1. thortveitite (scandium pyrosilicate) (C2/m), (110) facet: r2SCAN valence band maximum below the vacuum level 7.48 eV
2. trigonal Al₃Cu₂ (P-3m1), +2.4% uniaxial strain along [1-100], other dimensions held: MGGAC DOS within ~0.2 eV of E_F 0.222 states/eV per atom
3. rhombohedral Cl₆PdRa (R-3m): r2SCAN+rVV10 shifted to the HSE06 gap calculated absorption onset energy minus bandgap 0.47 eV, threshold energy for direct absorption of 10 per micrometer 2.37 eV, direct absorption coefficient at 589 nm 0.047 per μm, ideal solar cell efficiency for a 0.5 μm thick absorber with direct absorption only 13.7 %
4. orthorhombic CoNi₂Pd₆ (Fmmm): r2SCAN bulk resistivity times mean free path along the axis where the product is largest 9.48 ×10⁻¹⁶ Ω m², charge-current spin polarization P_j 32 %
5. wurtzite-stannite copper cadmium germanium sulfide (Pmn2₁): r2SCAN NLO coefficient d_powder 15.7 pm/V, maximum SHG coefficient d for parallel pump and harmonic polarizations 33.7 pm/V, Miller's delta 0.050 pm/V
6. orthorhombic Cu₂KNbSe₄ (Ama2), Nb-site Ti: r2SCAN+rVV10 with HSE06 band edges number of unpaired electrons in the 0 charge state 1, number of unpaired electrons in the -1 charge state 0.00
7. cubic C₇V₈ (P4₃32): r2SCAN bulk elastic modulus 262 GPa
8. triclinic O₁₃Te₂W₂Y₂ (P-1): r2SCAN number of electrons in occupied 5p states per Te atom 1.9, VBM-referenced center of mass of the occupied Te 5p partial DOS -4.05 eV, number of electrons in occupied 2p states per O atom 4.9, VBM-referenced center of mass of the occupied O 2p partial DOS -2.60 eV